DFT results

CoNiAl2 (P4/mmm) by DFT (PBE) -> net magnetic moment 0.53 μB per formula unit
MgBeP2 (C2) by LAK -> total magnetic moment per formula unit 0.00 μB
Ca2AgGa7 (P-4m2) by DFT (r2SCAN) -> magnetic moment 0.00 μB/formula unit
CeAu4ZnGa (P42/mmc) by OFR2 (remark: another spin order may be lower) -> net magnetic moment 0.85 μB per formula unit
TlIn2GaO5 (Pnma) by DFT (r2SCAN) -> total magnetic moment 0.00 μB per formula unit
NiCuZn (C2/m) by DFT (r2SCAN) -> net magnetic moment 0.00 μB/formula unit
Be12BC5 (P4/nmm) by DFT (r2SCAN) -> total magnetic moment per formula unit 0.00 μ_B
La8Sn3BiON2F (P21) by DFT (r2SCAN) -> magnetic moment 0.00 μB/formula unit
TaVSe5 (Pm) by DFT (PBEsol) (remark: another spin order may be lower) -> net moment per formula unit 0.70 μB
La3GaC (Pnma) by DFT (r2SCAN) -> magnetic moment 0.00 μB/formula unit
BaMo2F8 (Immm) by hybrid DFT (HSE06) (remark: not the ground state) -> total magnetic moment 6.00 μB per formula unit
BeCO3 (beryllium carbonate) (Ama2) by r2SCAN+rVV10 -> total spin moment 0.00 μB per formula unit
Lu2HgSe4 (P2/m) by r2SCAN+rVV10 -> net moment 0.00 μB/formula unit
InGaS2 (P21/m) by DFT (r2SCAN) -> magnetic moment 0.00 μB per formula unit
Ti4CrGe3 (I4/mcm) by DFT (r2SCAN) -> total magnetic moment 0.00 μB per formula unit
CuCo4GaO8 (F-43m) by DFT (r2SCAN) -> total magnetic moment 0.00 μB/formula unit
Mg2SiSe4 (Pnma) by DFT (r2SCAN) -> total magnetic moment 0.00 μB per formula unit
Li2VO3 (C2/m) by r2SCAN+U -> magnetic moment per formula unit 0.00 μB
NaNbO3 (sodium niobate) (R-3c) by r2SCANh -> net magnetic moment 0.00 μB/formula unit
CrMn2Zn (P4/mmm) by DFT (r2SCAN) -> total magnetic moment per formula unit 4.30 μB
NaTcO4 (sodium pertechnetate) (I-42m) by DFT (r2SCAN) -> total spin moment 0.00 μB/formula unit
LiAsSe2 (Cc) by hybrid DFT (HSE06) -> magnetic moment 0.00 μB/formula unit
Ca6HfO8 (Fm-3m) by hybrid DFT (HSE06) -> net moment per formula unit 0.00 μB
C14 Laves phase MgZn2 by DFT (r2SCAN) -> net magnetic moment 0.00 μB per formula unit